Task: estimate the r2SCAN result for SrO in P63/mmc, #194.
Answer: splitting of the top two valence bands 0.00 eV

Q: What does r2SCAN give for Ca3La2Ir3O14 in C2/m?
A: The elastic constant C46 is 8.2 GPa.

Q: What does r²SCAN+rVV10 give for Hg2As3Cl in C2/c, #15?
A: The energy above the convex hull is 0.0 meV/atom, the cohesive energy is 2.28 eV per atom, the theoretical density is 7.41 g/cc and the spin-orbit-corrected formation energy per atom is -0.288 eV per atom.

Task: estimate the PBEsol result for La2ScInO6 in R-3, #148 (using the La2AlInO6 cell parameters).
Answer: lowest zone-centre optic mode frequency (negative when imaginary) -78.53 cm^-1

Task: estimate the r2SCAN result for BaZn3 in Pmmn, #59.
Answer: reflection dip wavelength λ_dip 470 nm and reflectance at the local minimum of the reflection spectrum 45 %

Q: What does r²SCAN+rVV10 give for PtF4 in P2/c?
A: The maximum phonon frequency is 689 cm^-1, the highest zone-center longitudinal optical phonon frequency is 689 cm^-1, the average phonon frequency is 321 cm^-1, the T_D derived from the average phonon frequency is 617 K, the largest phonon DOS gap is 132 cm^-1 and the vibrational zero-point energy is 59.8 meV/atom.

Q: What does r2SCAN give for Rb2LiNiF6 in Fm-3m (spins alternating (001) planes) (remark: doubtful: the cells may differ in a second way, such as a distortion that only some of them made, so their differences needn't come from the stated change)?
A: The largest single-site spin moment (m_max) is 0.871 Bohr magnetons.

Q: What does r2SCAN give for Ca3Ge3Si in C2/m, #12?
A: The mean ε2 over 800–2500 nm (interband only, no Drude term) is 23.

Q: What does r2SCAN give for Ti4TaMo in C2/m, #12?
A: The net spin moment is 0.00 μB/atom.

Q: What does r²SCAN-L give for kalininite (ZnCr2S4)?
A: The spin moment per Cr atom is 2.64 Bohr magnetons.

Task: estimate the r2SCAN result for La4PtS7 in C2/m, #12.
Answer: shortest Pt–S distance 2.35 Å and shortest La–S distance 2.75 Å

Task: estimate the r²SCAN+U result for Na9ZnMn2O3F9 in R3m, #160.
Answer: ΔH_f -2.67 eV per atom